Calculated properties

Calculations on the (110) surface plane of Pt₃Ta₂S₈ (Pbam) with r²SCAN+rVV10 yield a surface semilocal electron affinity of 4.78 eV and a surface semilocal ionisation energy of 5.56 eV.
With r²SCAN+rVV10, we obtain for the (001) surface plane of Lu₂NaCsTe₄ (Cmcm) (remark: about 0.7 eV more on a face of like energy) a surface semilocal electron affinity of 2.26 eV and a surface semilocal ionisation energy of 3.69 eV.
With DFT-r2SCAN, we obtain for the (110) surface plane of cubic perovskite GaLaO₃ (remark: the crystal distorts in a learned potential) a surface semilocal electron affinity of 2.82 eV and a surface semilocal ionisation energy of 6.71 eV.
With r²SCAN+rVV10, we obtain for the (130) surface of Cu2ZnGeTe3S (Cm) a surface semilocal electron affinity of 4.50 eV and a surface semilocal ionisation energy of 4.60 eV.